We ran r2SCAN meta-GGA on orthorhombic ordered Cd0.5Zn0.5S (space group Pna21, #33) and found that its spontaneous polarization is 57.7 μC/cm², its upper limit of the energy barrier to polarisation reversal is 141 meV atom⁻¹, its polar well depth ΔE per atom (upper bound) is 141 meV atom⁻¹, its upper bound on the ideal switching field is 29.8 MV/cm and its E_nonpolar − E_polar is 141 meV atom⁻¹. When Ba5Ga5As (space group P-6m2) is calculated with r2SCAN meta-GGA, the ħω_p is 1.25 eV, the square root of the mean-square Fermi velocity is 2.83 ×10⁵ m/s, the interconnect figure of merit ρλ is 94.2 ×10⁻¹⁶ Ω m², the lowest free-carrier plasma energy is 1.11 eV, the maximum Drude plasma frequency is 1.31 eV and the resistivity × MFP along the best axis is 88.1 ×10⁻¹⁶ Ω m². When a triclinic InSeO4H(011) slab (space group P-1, #2) (terminated by SeO (out of SeO2) over O, O (out of SeO2) and InO) is calculated with r2SCAN meta-GGA, the surface energy per unit area is 0.40 J m-2. When orthorhombic Zn5Ca6Si (space group Cmmm, #65) is calculated with r2SCAN meta-GGA, the ħω_p is 4.13 eV, the square root of the mean-square Fermi velocity is 5.88 ×10⁵ m/s, the interconnect figure of merit ρλ is 18.3 ×10⁻¹⁶ Ω m², the lowest free-carrier plasma energy is 3.69 eV, the maximum Drude plasma frequency is 4.38 eV and the resistivity × MFP along the best axis is 16.3 ×10⁻¹⁶ Ω m². We ran r2SCAN meta-GGA on trigonal Rh2SrBa3O9 (space group P-3m1, #164) (at a pressure of 6 GPa) and found that its net magnetic moment μ is 0.27 Bohr magnetons per atom. We ran r2SCAN meta-GGA on tetragonal Ta4NpO12 (space group I4/mmm, #139) and found that its net magnetic moment μ is 0.18 Bohr magnetons per atom. When LiCuF5 (space group C2/c) is calculated with r2SCAN meta-GGA, the E above hull is 68 meV atom⁻¹, the E_coh is 3.23 eV/atom and the density ρ is 3.20 g/cm^3. We ran r2SCAN meta-GGA on monoclinic TcLi2Na2O4 (space group C2/m, #12) and found that its ΔH_f is -1.85 eV/atom. When orthorhombic CdCu2GeSe2S2 (space group Fmm2, #42) is calculated with r2SCAN with spin–orbit coupling (remark: The undoped crystal's own electrons and holes change the coefficient by 10 μV/K or more up to 10¹⁸ per cm³ at 600 K and up to 10¹⁹ at 900 K, and the second set's often at heavier doping and lower temperature too. Those values, of which some even have their sign reversed, hang on the gap, and on giving electrons and holes the same relaxation time. r2SCAN usually makes a gap too narrow. HSE06 gives these bands a gap of 1.19 eV), the undoped electrical conductivity over relaxation time along the a axis at 300 K is 0.00018 ×10¹⁸ per Ω m s, the undoped electrical conductivity over relaxation time along the a axis at 600 K is 0.051 ×10¹⁸ per Ω m s, the undoped electrical conductivity over relaxation time along the a axis at 900 K is 0.42 ×10¹⁸ per Ω m s, the intrinsic electrical conductivity in the b direction divided by the relaxation time at 300 K is 0.00016 ×10¹⁸ per Ω m s, the intrinsic electrical conductivity in the b direction divided by the relaxation time at 600 K is 0.049 ×10¹⁸ per Ω m s and the intrinsic electrical conductivity in the b direction divided by the relaxation time at 900 K is 0.41 ×10¹⁸ per Ω m s. We ran r2SCAN meta-GGA on hexagonal Cu2PdMg3Y3 (space group P-62m, #189) and found that its Y 4d partial density of states at the Fermi level per eV per Y atom is 1.66, its Pd 4d partial density of states at the Fermi level per eV per Pd atom is 0.18 and its Cu 3d partial density of states at the Fermi level per eV per Cu atom is 0.10. We ran DFT-LDA on tetragonal NiAgCuCa2O2S2 (space group I-4m2, #119) and found that its net magnetic moment μ is 0.03 Bohr magnetons per atom. When monoclinic C14H14N4O7 (space group P21, #4) is calculated with r2SCAN+rVV10 shifted to the HSE06 gap, the refractive index in the long-wavelength limit is 1.80, the ε_∞ is 3.23, the n at 589 nm is 1.93, the double refraction at long wavelengths is 0.441, the birefringence at a wavelength of 589 nm is 0.660 and the absorption threshold for vertical transitions at α = 1 μm⁻¹ is 2.62 eV. When MgFe2Al9 (space group P6/mmm) is calculated with r2SCAN meta-GGA, the average partial charge on magnesium by Bader partitioning is 1.39 e, the average partial charge on iron by Bader partitioning is -4.32 e and the average partial charge on aluminum by Bader partitioning is 0.81 e. When interstitial Ge in GeSi2O6 (space group C2/c) (in the growth that favours it most) is calculated with r2SCAN with HSE06 band edges (remark: further charges may be stable), the charge-state +3 formation energy (E_F at the VB maximum) is -3.78 eV, the charge-state +2 formation energy (E_F at the VB maximum) is -4.00 eV, the charge-state +1 formation energy (E_F at the VB maximum) is -0.83 eV and the charge-state 0 formation energy (E_F at the VB maximum) is 1.81 eV. We ran HSE06 hybrid DFT on cubic Mn3S4 (space group Fd-3m, #227) and found that its calculated band gap E_g is 0.00 eV. When the nitrogen–nitrogen complex (N_{Se}–N_{Se}) in ZnSe is calculated with HSE06 hybrid DFT (remark: the host may rearrange around N_Se–N_Se(+2)), the defect magnetic moment μ in the q = +2 state is 0 Bohr magnetons.